Calculated properties

InGaTe3 (P21/c) / r2SCAN / volume of the conventional unit cell: 695.5 Å³ / number of atoms in the cell: 20 / volume per atom: 34.78 Å³
Li2HfIn3 (P4/mmm) / PET-OMAD-S (machine-learned potential) / volume of the conventional unit cell (6 atoms): 114.8 Å³